First-principles data

Compound	Space group	Method	Remark	Bulk over shear modulus	Longitudinal sound speed [km/s]	Transverse sound speed [km/s]	Mean sound speed [km/s]	Debye temperature [K]	Minimum lattice thermal conductivity [W/(m K)]
Y<sub>3</sub>RuN	Cmcm, No. 63	DFT-r2SCAN	metallic, and in good metals electrons carry most of the heat	2.47	4.98	2.55	2.86	313	0.76
C19H25NO8	P1	r2SCAN+rVV10	-	2.06	3.75	2.03	2.27	326	1.0
YScCo2Al	Imm2, #44	DFT-r2SCAN	metallic, and in good metals electrons carry most of the heat	2.74	5.13	2.54	2.85	328	0.85
trigonal LuH<sub>3</sub>	-	DFT-r2SCAN	metallic, and in good metals electrons carry most of the heat	1.37	4.53	2.75	3.04	442	1.3
AgZn<sub>2</sub>AlS<sub>4</sub>	I-42m, No. 121	DFT-r2SCAN	-	2.67	5.31	2.65	2.98	324	0.79
NaNb3Cl8	R-3m	DFT-r2SCAN	-	1.75	3.65	2.08	2.31	240	0.53
Y<sub>4</sub>GeSeS<sub>2</sub>	P2/m, No. 10	DFT-r2SCAN	metallic, and in good metals electrons carry most of the heat	1.53	5.51	3.25	3.60	377	0.83
ZrRu4Ga3	R-3m	DFT-r2SCAN	metallic, and in good metals electrons carry most of the heat	2.34	5.77	3.01	3.37	412	1.1